Computed values

| Compound | Space group | System | Method | Electron density-of-states effective mass (HSE06) [m0] |
|---|---|---|---|---|
| SrBi2O6 | P-31m | - | HSE06 with spin-orbit coupling where it matters, at 300 K | 0.42 |
| BaTe₃ | P-42₁m | - | HSE06 with spin-orbit coupling where it matters, at 300 K | 0.95 |
| Ga₇AsN₈ | Cm | carriers: electrons | HSE06 with spin-orbit coupling where it matters, at 300 K | 1.10 |